Simulation summary

DFT (r2SCAN) run on Sr5Mg (space group C2/m) finished: cohesive energy = 1.77 eV/atom, density = 2.53 g/cm³
r2SCAN+rVV10 run on CsBeNpTe3 (space group P2_1/m) finished: cohesive energy = 3.90 eV/atom, density = 5.68 g/cm³, formation energy with spin-orbit coupling = -0.983 eV/atom